First-principles data

* sodium bismuth selenide NaBiSe2 in R-3m: r²SCANh unit cell volume (hexagonal axes, 12 atoms) 321.2 Å³
* hafnium selenide HfSe5 in Cmcm: r²SCAN+rVV10 unit cell volume 623.8 Å³, number of formula units Z 4
* cerium scandium sulfide CeScS2 in P-3m1: DFT-PBE unit cell volume (Z = 1) 83.48 Å³
* lanthanum palladium platinum germanide LaPdPtGe2 in I-4m2: MACE-MPA-0 (machine-learned potential) unit cell volume 196.8 Å³, number of formula units Z 2
* lithium cadmium indium sulfide Li3Cd2InS4 in P-3m1: DFT-HSE06 unit cell volume (10 atoms) 210.8 Å³
* sodium zinc tin selenide Na2ZnSnSe4 in I-42m: SevenNet-0 (machine-learned potential) unit cell volume 402.4 Å³, number of formula units Z 2
* calcium tungsten oxide Ca3W2O9 in R-3c: DFT (LDA) unit cell volume (hexagonal axes, Z = 6) 988.6 Å³, volume per atom 11.77 Å³
* iron nickel boride Fe3NiB2 in Fmm2: PET-OMat-S (machine-learned potential) unit cell volume (24 atoms) 215.9 Å³, volume per atom 8.995 Å³
* hcp Cu: DFT-PBE unit cell volume 24.20 Å³, number of atoms in the cell 2
* CaSi2P2F2 in P3m1: r²SCAN+rVV10 unit cell volume 125.0 Å³, number of atoms in the cell 7, volume per atom 17.86 Å³
* Cd2Na2TeO6 in C2/m: r²SCAN+rVV10 unit cell volume (Z = 2) 294.8 Å³
* scandium carbide ScC2 in C2/c: DFT-PBEsol unit cell volume 134.0 Å³, number of formula units Z 4, volume per atom 11.17 Å³
* BaNd2Ti3O10 in P21/m: DFT-r2SCAN (remark: it relaxed far from the starting structure) unit cell volume (64 atoms) 841.6 Å³, volume per atom 13.15 Å³
* In2SnS in I-42d: DFT-HSE06 unit cell volume (16 atoms) 495.7 Å³
* Ga2AlInAsBi3 in Cm: MACE-MPA-0 (machine-learned potential) unit cell volume 509.9 Å³, number of formula units Z 2, volume per atom 31.87 Å³
* cubic TaCsO3: DFT (LDA) unit cell volume 66.86 Å³, number of formula units Z 1
* nickel oxide NiO in R-3m: DFT-PBEsol unit cell volume (hexagonal axes, 6 atoms) 52.44 Å³
* strontium lanthanum cobalt oxide SrLa2Co2O6 in C2/m: r²SCAN+U unit cell volume (22 atoms) 305.1 Å³, volume per atom 13.87 Å³
* TiGeO4 in Cmmm: rigid-ion Morse (force field) unit cell volume 119.1 Å³, number of atoms in the cell 12
* RbBr5 in I4/mmm: r²SCAN+rVV10 unit cell volume 470.0 Å³, number of atoms in the cell 12, volume per atom 39.17 Å³
* BaHgC2O6 in P21/c: DFT-r2SCAN unit cell volume 315.0 Å³, number of formula units Z 2
* beta-Si3N4 in P63/m: CHGNet 0.3.0 (machine-learned potential) unit cell volume 149.1 Å³, number of atoms in the cell 14
* ZrNi2Al in Fm-3m: PET-OMAD-S (machine-learned potential) unit cell volume 221.9 Å³, number of atoms in the cell 16
* Hg4ZnS2Se3 in F222: DFT-PBEsol (remark: doubtful: it relaxed to a cell whose proportions differ from the given one's by over 8%) unit cell volume 1044 Å³, number of formula units Z 4
* KTaO3 in Cmmm: PET-OMat-S (machine-learned potential) unit cell volume (20 atoms) 275.7 Å³
* ScInGaN3 in P3m1: DFT-PBEsol unit cell volume (6 atoms) 66.11 Å³
* titanium vanadium carbide Ti3V2C5 in C2/m: DFT-r2SCAN unit cell volume 191.9 Å³, number of atoms in the cell 20
* titanium oxide TiO2 in I41/amd: DFT-r2SCAN unit cell volume (Z = 4) 292.2 Å³
* Sn2Sc4CN in P-3m1: DFT-r2SCAN unit cell volume (Z = 1) 140.6 Å³, volume per atom 17.57 Å³
* AsAt3 in R-3: DFT (LDA) unit cell volume (hexagonal axes) 906.6 Å³, number of atoms in the cell 24
* Al2Ga4N5P in Cm: DFT-PBEsol unit cell volume 297.2 Å³, number of formula units Z 2, volume per atom 12.38 Å³
* aluminum molybdenum bromide AlMoBr8 in Cmcm: r²SCAN+U+rVV10 unit cell volume 1226 Å³, number of atoms in the cell 40